Formula, Space group, Theory, Result
Pu2BaO4, Fd-3m, r2SCAN+U, unit cell volume (56 atoms) 1086 Å³; volume per atom 19.39 Å³
Cd2Y, P6/mmm, MS2, unit cell volume 71.21 Å³; number of formula units Z 1
Al6AgCuTa4, C2/m, DFT (r2SCAN), unit cell volume 380.5 Å³; number of formula units Z 2
PtK2As2, Cmcm, DFT (r2SCAN), unit cell volume (Z = 4) 562.2 Å³; volume per atom 28.11 Å³
HfSiO4, Cmmm, DFT (PBE), unit cell volume 123.0 Å³; number of formula units Z 2
alpha-VNaO3, -, DFT (r2SCAN), unit cell volume 560.0 Å³; number of atoms in the cell 40
Cd6S5Te, R3, Stillinger-Weber (force field), unit cell volume (hexagonal axes) 943.6 Å³; number of atoms in the cell 36
MnCoSiO4, Cc, r2SCAN+U, unit cell volume (Z = 4) 333.5 Å³
GaAlAg2Te4, I-4, PET-OMAD-S (machine-learned potential), unit cell volume 480.3 Å³; number of formula units Z 2
Cd2CaS3, P-3m1, r2SCAN+rVV10, unit cell volume 125.4 Å³; number of atoms in the cell 6
Ga12NiLu4, Im-3m, DFT (PBE), unit cell volume 614.4 Å³; number of formula units Z 2; volume per atom 18.07 Å³
MgCdZnTeSe2, C2, DFT (r2SCAN), unit cell volume (Z = 4) 669.4 Å³; volume per atom 27.89 Å³